Computed values

At the r2SCAN+rVV10 level, AlZnSbTe in R3m, no. 160 shows a volume of the conventional unit cell (hexagonal axes, Z = 3) of 344.3 Å³ and a volume per atom of 28.69 Å³. At the r2SCAN+D3(BJ) level, Sn4S7Te in P3m1, no. 156 shows a volume of the conventional unit cell of 288.8 Å³, a number of formula units Z of 1 and a volume per atom of 24.07 Å³. According to DFT-PBE, cubic silver tantalate has a unit cell volume (Z = 1) of 63.40 Å³ and a volume per atom of 12.68 Å³. According to SevenNet-l3i5 (machine-learned potential), Fe2BiScO6 in R3, no. 146 has a unit cell volume (hexagonal axes, Z = 3) of 364.4 Å³ and a volume per atom of 12.15 Å³. At the DFT (r2SCAN) level, magnesium oxide in P-6m2, no. 187 shows a cell volume of 93.80 Å³ and a number of formula units Z of 5. According to DFT-PBEsol, Ta2VTi2C5 in R-3m, no. 166 has a unit cell volume (hexagonal axes, 30 atoms) of 303.1 Å³. According to DFT (LDA), Sn5CdO6 in Cmm2, no. 35 has a cell volume V (24 atoms) of 390.7 Å³. According to r2SCAN+rVV10, Mn3PdO8·4H2O in P-1, no. 2 has a volume of the unit cell (Z = 1) of 234.2 Å³.